Calculated properties

| Crystal | Space group | Theory | Remark | Result |
|---|---|---|---|---|
| La₂NI₂Br | Ibam | r2SCAN | - | volume of the conventional unit cell (24 atoms) 739.7 Å³ |
| CuZn₂₃Mo₇TcN₃₂ | Cm | HSEsol | - | volume of the conventional unit cell 1517 Å³; number of atoms in the cell 128 |
| Ca₂CdNSb | P4/mmm | HSE06 | - | volume of the conventional unit cell (Z = 1) 107.7 Å³; volume per atom 21.53 Å³ |
| TiWN3 | Cmcm | r2SCAN | - | volume of the conventional unit cell 196.4 Å³; number of formula units Z 4 |
| In₂Al₃N₅ | R3m | PBEsol | - | volume of the conventional unit cell (hexagonal axes, 30 atoms) 371.8 Å³; volume per atom 12.39 Å³ |
| Ti₃TaC₂N₂ | R-3m | PET-OMAD-S (machine-learned potential) | - | volume of the conventional unit cell (hexagonal axes) 236.7 Å³; number of atoms in the cell 24; volume per atom 9.864 Å³ |
| Ca₂ZrTiO₆ | Pmm2 | MACE-MPA-0 (machine-learned potential) | - | volume of the conventional unit cell 143.1 Å³; number of formula units Z 1; volume per atom 14.31 Å³ |
| Fe₂MnGa | Fm-3m | PET-OMat (a learned potential that was trained on PBE), at its own relaxed structure and not DFT's | in space group I4/mmm | volume of the conventional unit cell (Z = 4) 193.3 Å³ |
| PdPtTe₂ | C2/m | HSE12 | - | volume of the conventional unit cell 171.9 Å³; number of atoms in the cell 8 |
| HfSn3O8 | I-42m | SevenNet-l3i5 (machine-learned potential) | - | volume of the conventional unit cell 283.4 Å³; number of atoms in the cell 24 |
| PtNi₂Ge₄ | R-3m | PET-OMat-S (machine-learned potential) | - | volume of the conventional unit cell (hexagonal axes) 329.6 Å³; number of atoms in the cell 21 |
| CoMg3In | P4/mmm | PET-OMat-S (machine-learned potential) | - | volume of the conventional unit cell 114.5 Å³; number of formula units Z 1 |
| InAlP2 | I-42d | r2SCAN0 | - | volume of the conventional unit cell 361.9 Å³; number of formula units Z 4 |
| Na₃Sb | P6₃/mmc | HSE06+D3 | - | volume of the conventional unit cell 212.5 Å³; number of formula units Z 2 |
| Sr₂SnS₃F₂ | Pnma | optB86b-vdW | - | volume of the conventional unit cell (32 atoms) 664.3 Å³ |
| hexagonal La₂O₂S | - | HSE06 | - | volume of the conventional unit cell 98.40 Å³; number of atoms in the cell 5 |
| GeO₂ | Ia-3d | r2SCAN | - | volume of the conventional unit cell (Z = 24) 1134 Å³; volume per atom 15.75 Å³ |
| ZrTi₃O₈ | P1 | PET-MAD-S 1.6 (machine-learned potential) | - | volume of the conventional unit cell 125.2 Å³; number of atoms in the cell 12 |
| Ni₂AgCuAl₂ | Amm2 | PBEsol | - | volume of the conventional unit cell (12 atoms) 178.4 Å³; volume per atom 14.87 Å³ |
| Tl₃FeF₆ | P2₁/c | r2SCAN+U | - | volume of the conventional unit cell (20 atoms) 367.4 Å³ |
| Os₂IrB₂ | I4/mmm | LDA | - | volume of the conventional unit cell 108.5 Å³; number of atoms in the cell 10 |
| InGaPAs | R3m | PBE+D3(BJ) | - | volume of the conventional unit cell (hexagonal axes) 292.4 Å³; number of formula units Z 3 |
| VCoNiSi₃ | R3m | r2SCAN+rVV10 | - | volume of the conventional unit cell (hexagonal axes, 18 atoms) 231.9 Å³ |
| Re₃Co | Pmmn | r2SCAN | - | volume of the conventional unit cell (Z = 2) 108.5 Å³; volume per atom 13.56 Å³ |